[HSE06+D3] LuBiO2Se (space group Cmcm): computed band gap = 2.2 eV
[LAK] SrGaSnH (space group P3m1, #156) (remark: doubtful): mean electron effective mass = 0.36 electron masses
[r²SCAN+rVV10] LiSbS2 (space group C2/c): formation energy = -0.8 eV per atom
[PBEsol] InAlP2 (space group P-4m2, #115), biaxial ε∥ = +0.8%, (100) plane: mean electron effective mass = 0.34 electron masses